Within r²SCAN, MgHfIr$_2$ (Fm$\bar{3}$m, cubic) is found to have a lowest Γ-point phonon frequency excluding acoustic modes (imaginary reported as negative) of 159.2 1/cm, an average linear thermal expansion coefficient at room temperature of 7.041 10⁻⁶/K, a mode-averaged Grüneisen parameter at room temperature of 1.790, a heat capacity C$_p$ at room temperature of 94.28 J/(mol K) and an absolute entropy at 298.15 K of 129.40 J/(mol K).

Ba$_2$Zn$_4$InSn$_3$ (P$\bar{4}$m2, tetragonal) was studied in r²SCAN, where its E_above_hull equals 0.0 meV per atom, its cohesive energy (E$_{coh}$) equals 2.68 eV per atom, its DOS at E$_F$ equals 0.27 per eV per atom, its unrenormalised electronic heat capacity coefficient equals 6.3 mJ/(mol K²), its density ρ equals 6.58 g/cm³ and its ΔE$_f$ with SOC equals -0.468 eV per atom.

Within r²SCAN, Gd$_6$MoO$_{12}$ (R$\bar{3}$, rhombohedral) is found to have a vibrational entropy S$_{vib}$ at T = 50 K of 34 J/(mol K), a vibrational entropy S$_{vib}$ at T = 100 K of 120 J/(mol K), a vibrational entropy S$_{vib}$ at T = 200 K of 291 J/(mol K), a vibrational entropy S$_{vib}$ at T = 298 K of 431 J/(mol K), a vibrational entropy S$_{vib}$ at T = 600 K of 726 J/(mol K) and a vibrational entropy S$_{vib}$ at T = 1000 K of 958 J/(mol K).

Within r²SCAN, Tm$_2$O$_2$S (P$\bar{3}$m1, trigonal) is found to have a C$_V$,m at 50 K of 20.5 J/(mol K), a C$_V$,m at 100 K of 51.0 J/(mol K), a C$_V$,m at 200 K of 88.0 J/(mol K), a C$_V$,m at 298 K of 104.5 J/(mol K), a C$_V$,m at 600 K of 119.0 J/(mol K) and a C$_V$,m at 1000 K of 122.5 J/(mol K).

Sn$_3$SbAs$_2$ (Fmm2, orthorhombic) was studied in r²SCAN+rVV10, where its E_above_hull equals 22 meV per atom, its cohesive energy (E$_{coh}$) equals 3.27 eV per atom, its DOS at E$_F$ equals 0.29 per eV per atom, its unrenormalised electronic heat capacity coefficient equals 4.08 mJ/(mol K²), its density ρ equals 6.62 g/cm³ and its ΔE$_f$ with SOC equals -0.044 eV per atom.

Within PBEsol+DMFT, the Rh$_3$Co$_7$(110) surface (Amm2, orthorhombic) (3.9 Å film) is found to have a Sommerfeld coefficient γ of 269.7 mJ/(mol K²).

SrTiRuP$_2$ (I$\bar{4}$m2, tetragonal) was studied in r²SCAN, where its E_above_hull equals 105 meV per atom, its cohesive energy (E$_{coh}$) equals 5.00 eV per atom, its DOS at E$_F$ equals 0.52 per eV per atom, its unrenormalised electronic heat capacity coefficient equals 6.20 mJ/(mol K²) and its density ρ equals 5.17 g/cm³.

Within harmonic phonons (r²SCAN+U, with PBEsol+U's Born charges), SrMgMn(PO4)2 (P-1) is found to have an ω$_{upper}$/ω$_{lower}$ of the lowest-lying phonon gap (r2SCAN+U, 1 if none) of 1.04, a zero-point vibrational energy (ZPVE) calculated with r2SCAN+U of 84.4 meV per atom, a vibrational entropy at 298 K (r2SCAN+U) of 238 J/(mol K) and a r2SCAN+U harmonic constant-volume heat capacity at 298 K of 221 J/(mol K).

Mn2AlCr3S8 (R-3m) was studied in r²SCAN, where its C$_V$,m at 50 K equals 43 J/(mol K), its C$_V$,m at 100 K equals 144 J/(mol K), its C$_V$,m at 200 K equals 265 J/(mol K), its C$_V$,m at 298 K equals 307 J/(mol K), its C$_V$,m at 600 K equals 337 J/(mol K) and its C$_V$,m at 1000 K equals 344 J/(mol K).

LuPt$_2$Ni (P4/mmm, tetragonal) was studied in PBEsol+DMFT, where its Sommerfeld coefficient γ equals 19.588 mJ/(mol K²).

Dy$_2$Pd$_2$Cd (P4/mbm, tetragonal) was studied in r²SCAN, where its E_above_hull equals 0.0 meV per atom, its DOS at E$_F$ equals 0.66 per eV per atom, its unrenormalised electronic heat capacity coefficient equals 7.75 mJ/(mol K²) and its density ρ equals 9.98 g/cm³.

Within r²SCAN, YIr$_2$Si (I4$_1$/amd, tetragonal) is found to have an E_above_hull of 0.0 meV per atom, a cohesive energy (E$_{coh}$) of 6.87 eV per atom, a DOS at E$_F$ of 0.33 per eV per atom, an unrenormalised electronic heat capacity coefficient of 3.12 mJ/(mol K²), a density ρ of 11.69 g/cm³ and a ΔE$_f$ with SOC of -1.096 eV per atom.

Within r²SCAN+rVV10, melt-quenched amorphous La$_{0.5}$Sr$_{0.5}$O$_x$ (remark: a learned potential made the glass) is found to have a S$_{vib}$(300 K) of 3.42 k_B per atom and a ZPVE of 44.3 meV per atom.

V$_4$Al$_{41}$ (F$\bar{4}$3m, cubic) was studied in r²SCAN, where its E_above_hull equals 31 meV per atom, its cohesive energy (E$_{coh}$) equals 3.78 eV per atom, its DOS at E$_F$ equals 0.39 per eV per atom, its unrenormalised electronic heat capacity coefficient equals 41.0 mJ/(mol K²) and its density ρ equals 2.95 g/cm³.

Within r²SCAN, CsCl-type LaTl (Pm$\bar{3}$m, cubic) is found to have a vibrational entropy S$_{vib}$ at T = 50 K of 31.0 J/(mol K), a vibrational entropy S$_{vib}$ at T = 100 K of 59.8 J/(mol K), a vibrational entropy S$_{vib}$ at T = 200 K of 92.6 J/(mol K), a vibrational entropy S$_{vib}$ at T = 298 K of 112.2 J/(mol K), a vibrational entropy S$_{vib}$ at T = 600 K of 147.0 J/(mol K) and a vibrational entropy S$_{vib}$ at T = 1000 K of 172.4 J/(mol K).

Y$_6$PtO$_{12}$ (R$\bar{3}$, rhombohedral) was studied in r²SCAN, where its E_above_hull equals 49 meV per atom, its cohesive energy (E$_{coh}$) equals 6.54 eV per atom, its DOS at E$_F$ equals 0.21 per eV per atom, its unrenormalised electronic heat capacity coefficient equals 9.5 mJ/(mol K²), its density ρ equals 5.95 g/cm³ and its ΔE$_f$ with SOC equals -3.162 eV per atom.